Simulation summary

r²SCAN+rVV10 run on BiNa2Rb4Sb [P-6m2] finished: electron mass (in the ab plane) = 0.13 m_e, electron mass (along c) = 0.17 m_e